* rhombohedral Zn2GaBiO6 (No. 146): r²SCAN unit cell volume (hexagonal axes) 333.1 Å³, number of formula units Z 3
* monoclinic RhInSn3 (No. 12): r²SCAN conventional cell volume (20 atoms) 472.6 Å³
* PbCdSn2Se4 (C2/m): r²SCAN volume of the unit cell 431.7 Å³, number of atoms in the cell 16
* orthorhombic K2AgAuZrTe4 (No. 21): SevenNet-l3i5 (machine-learned potential) cell volume 635.6 Å³, number of atoms in the cell 18
* triclinic Co2Ni5Ir2 (No. 2): r²SCAN unit cell volume 104.2 Å³, number of atoms in the cell 9
* monoclinic RbKSb2S4 (No. 5): HSE06 unit cell volume (16 atoms) 516.4 Å³, volume per atom 32.28 Å³
* rhombohedral Ca4N2BrI (No. 166): r²SCAN unit cell volume (hexagonal axes, 24 atoms) 517.3 Å³
* BaNiO2 (Cmcm): r²SCAN+U cell volume V (Z = 4) 251.2 Å³, volume per atom 15.70 Å³
* rhombohedral PbCdSTe (No. 160): PET-OMAD-S (machine-learned potential) volume of the conventional unit cell (hexagonal axes, Z = 3) 383.1 Å³
* rhombohedral MgZr6O12 (No. 148): r²SCAN unit cell volume (hexagonal axes, 57 atoms) 669.2 Å³
* trigonal Pb4SiGe3 (No. 156): GGA-PBEsol unit cell volume 247.9 Å³, number of formula units Z 1
* dolomite-type SrSn(BO3)2 (R-3): r²SCAN conventional cell volume (hexagonal axes, Z = 3) 357.6 Å³
* rhombohedral Cd4Hg3S6Se (No. 160): r²SCAN volume of the unit cell (hexagonal axes) 1102 Å³, number of atoms in the cell 42
* tetragonal Zr2Ag3 (No. 129): r²SCAN unit cell volume (Z = 2) 193.2 Å³
* cubic HfNbF6 (No. 225): SevenNet-0 (machine-learned potential) cell volume (Z = 4) 607.0 Å³, volume per atom 18.97 Å³
* C9H9N5O3 (Cc): r²SCAN+rVV10 cell volume V 1006 Å³, number of formula units Z 4
* tetragonal CuZrWO6 (No. 102): GGA-PBEsol volume of the conventional unit cell (18 atoms) 207.7 Å³
* tetragonal InGaTe2 (No. 123): GGA-PBEsol unit cell volume (4 atoms) 110.5 Å³
* LaEu3Fe4C4 (I4mm): r²SCAN unit cell volume 390.0 Å³, number of formula units Z 2
* orthorhombic ZnHg4SeTe4 (No. 44): SOGGA unit cell volume 632.9 Å³, number of formula units Z 2, volume per atom 31.64 Å³
* KNaTeBr4Cl2 (C2): r²SCAN volume of the conventional unit cell (18 atoms) 625.8 Å³, volume per atom 34.77 Å³
* rhombohedral Sc2In2GaN5 (No. 166): MACE-MPA-0 (machine-learned potential) cell volume V (hexagonal axes) 351.5 Å³, number of formula units Z 3
* tetragonal PdInSn4 (No. 123): WC unit cell volume (6 atoms) 155.0 Å³, volume per atom 25.83 Å³
* monoclinic CrCmOTe2 (No. 12): r²SCAN cell volume 435.4 Å³, number of atoms in the cell 20
* hexagonal PtAu5 (No. 189): PET-MAD-S 1.6 (machine-learned potential) volume of the unit cell 104.6 Å³, number of formula units Z 1
* orthorhombic YZrCu2 (No. 38): HSE06 cell volume (Z = 2) 156.8 Å³
* hexagonal ThPdIn (No. 189): r²SCAN volume of the unit cell 210.1 Å³, number of formula units Z 3
* cubic La2AuGe (No. 225): r²SCAN unit cell volume (16 atoms) 429.8 Å³, volume per atom 26.86 Å³
* chromatite (CaCrO4): RPBE conventional cell volume (Z = 4) 352.9 Å³
* jacutingaite-type Pd2HgSe3: GGA-PBE unit cell volume (12 atoms) 262.2 Å³
* monoclinic PbMgSeTe (No. 10): r²SCAN unit cell volume (Z = 2) 223.0 Å³
* monoclinic Au2ReCl6 (No. 11): r²SCAN+rVV10 cell volume V (18 atoms) 468.4 Å³